{"formula": "orthorhombic TiO2", "sg": "Pbca", "xc": "r2SCAN", "computed energy gap [eV]": 2.57, "lab value": "TiO2 (phase not stated): band gap 3.2 eV (bulk)"}
{"formula": "orthorhombic LuScS2Br2", "sg": "Pmm2", "xc": "HSE06", "computed energy gap [eV]": 3.21}
{"formula": "IrTeF7", "sg": "P21/m", "xc": "r2SCAN+rVV10", "computed energy gap [eV]": 1.94}
{"formula": "chalcopyrite CuInS2", "sg": "I-42d", "xc": "PBEsol+D3", "computed energy gap [eV]": 0.00, "lab value": "band gap 1.56 eV"}
{"formula": "orthorhombic LiTlCl2", "sg": "Cmcm", "case": "biaxial ε_∥ = +1.5%, (010) plane", "xc": "WC", "computed energy gap [eV]": 3.31}
{"formula": "TlCrO4F", "sg": "C2/m", "xc": "HSE06", "computed energy gap [eV]": 3.21}
{"formula": "tetragonal HgInGaSe4", "sg": "I-4", "xc": "HSE06", "computed energy gap [eV]": 1.66}
{"formula": "trigonal Sc2ZrN3", "sg": "P-3m1", "case": "(10-10) surface, 11.0 Å thick", "xc": "HSE06", "computed energy gap [eV]": 0.00}
{"formula": "Sc4Ti2C3S3", "sg": "C2/c", "xc": "HSE06", "computed energy gap [eV]": 0.00}
{"formula": "trigonal Mg2PbBi2", "sg": "P-3m1", "xc": "HSE06 with spin-orbit coupling", "computed energy gap [eV]": 0.00}
{"formula": "CuAl8", "case": "(100) film, about 8 Å thick ({110} on the underlying cubic axes)", "xc": "HSE06", "computed energy gap [eV]": 0.00}
{"formula": "monoclinic Cs2Cu3SnF12", "sg": "P21/c", "xc": "HSE06", "computed energy gap [eV]": 4.90}
{"formula": "Ge3Si4C3", "sg": "Cm", "case": "at 8 GPa", "xc": "PBEsol+D3(BJ)", "computed energy gap [eV]": 0.00}
{"formula": "orthorhombic TlMnHfS3", "sg": "Cmcm", "xc": "HSE06", "computed energy gap [eV]": 0.00}
{"formula": "SrSn2Bi2", "sg": "R-3m", "xc": "r2SCAN+rVV10", "computed energy gap [eV]": 0.00}
{"formula": "monoclinic Fe2Al3Ga", "sg": "C2", "case": "biaxial ε_∥ = +1%, (001) plane", "xc": "LDA", "computed energy gap [eV]": 0.18}